Calculations on tetragonal CsGaO$_2$ [#122] (temperature: 300) with Boltzmann equation in PET-MAD, on a structure that the potential relaxed and DFT didn't yield a Tr(κ$_L$)/3 at 300 K (BTE, ML interatomic potential) of 1.43 W/(m·K), a largest eigenvalue of the κ$_l$ tensor at 300 K (MLIP + BTE) of 1.60 W/(m·K), a phonon thermal conductivity κ$_{ph}$ in the direction where it is lowest, from the Boltzmann equation with an ML potential at 300 K of 1.10 W/(m·K), an anisotropy factor κ$_{lat}$(max)/κ$_{lat}$(min) at T = 300 K from the BTE with MLIP force constants of 1.45, an isotropic average of κ$_l$ at 300 K in the absence of isotopic disorder (MLFF-based Boltzmann transport calculation) of 1.43 W/(m·K) and a mean ratio of phonon linewidth to phonon frequency at 300 K from the Boltzmann equation with MLIP force constants of 7.40 %.
With r2SCAN+rVV10, we obtain for a-Si$_{0.61}$Al$_{0.39}$O$_{1.38}$N$_{0.28}$ (remark: a learned potential made the glass; this method failed its lab check; its conductivities tend to be low) an Allen-Feldman thermal conductivity at 100 K of 0.453 W/(m·K), an Allen-Feldman thermal conductivity at 150 K of 0.677 W/(m·K), an Allen-Feldman thermal conductivity at 200 K of 0.841 W/(m·K), an Allen-Feldman thermal conductivity at 250 K of 0.961 W/(m·K), an Allen-Feldman thermal conductivity at 400 K of 1.17 W/(m·K) and an Allen-Feldman thermal conductivity at 500 K of 1.24 W/(m·K).
With PBEsol, we obtain for the (130) surface of orthorhombic LaIrIn$_2$ [#63] an E$_{surf}$ of 0.98 J/m².
With r2SCAN+U, we obtain for Li3Fe2O5 [P-1] a formation energy of -1.87 eV/atom.
Calculations on Ta5W3 [P4/mmm] with r²SCAN yield a Ta 5d partial density of states at the Fermi level per eV per Ta atom of 0.67 and a W 5d partial density of states at the Fermi level per eV per W atom of 0.82.
Calculations on monoclinic Mg$_2$Si$_2$As$_3$P [#5] with r2SCAN+rVV10 yield a computed band gap of 1.45 eV.
With r²SCAN, we obtain for monoclinic Ca$_2$Ir$_2$Ge$_2$B [#12] a density of states at the Fermi level of 0.25 per eV per atom.
With HSE06, we obtain for the (100) surface of tetragonal AgHg$_2$AlSe$_4$ [#121] (12.0 Å thick layer) a surface electron affinity of 4.76 eV.